First-principles data

SbAlP₂ [No. 156]
functional: DFT (PBEsol)
frequency of the lowest Γ-point optical mode (negative values denote imaginary frequencies): 37.92 1/cm

Li₂PtAl [No. 216]
functional: r²SCAN+rVV10
mass per unit volume: 7.27 g/cm³
signed distance to the hull of all other phases (positive above): -19 meV atom⁻¹
E_coh: 3.97 eV/atom
DOS(EF): 0.33 per eV per atom